Y₂AsN (space group P4/mmm)
functional: DFT (LDA)
theoretical band gap: 0.00 eV

Hf2Ti2In2AlGa (space group Pmm2), 1 + 1 superlattice
functional: hybrid DFT (HSE06)
theoretical band gap: 0.00 eV